At the r²SCAN level, MgCo4Al8 (space group I4/mmm) shows an ε2^inter(3 eV) of 16 and an ε2^inter(5 eV) of 12.

At the r²SCAN level, Er5Tl3 (space group I4/mcm) shows an ε2^inter(0.5 eV) of 56, an ε2^inter(0.75 eV) of 46, an ε2^inter(1 eV) of 40, an ε2^inter(1.25 eV) of 33, an ε2^inter(1.5 eV) of 25 and an ε2^inter(2 eV) of 12.

According to r²SCAN, SrAuZn2Al (space group I4mm) has an ε2^inter(3 eV) of 5.7 and an ε2^inter(5 eV) of 4.2.

At the r²SCAN level, NiPd3As8 (space group R-3) shows an ε2^inter(3 eV) of 27 and an ε2^inter(5 eV) of 8.8.